crystal & symmetry & method & shear modulus μ [GPa] & Young's modulus of elasticity [GPa] & Poisson's ratio ν & crystal density [g/cm^3] & bulk modulus (K) [GPa] & universal anisotropy index A^U & measured \\
\hline
Mn$_2$O$_7$P$_2$ & P2$_1$/c & r2SCAN+U & 53.8 & 140 & 0.30 & 3.74 & 115 & 0.59 & Mn2O7P2 (C2/m): density = 3.71 g/cm³ \\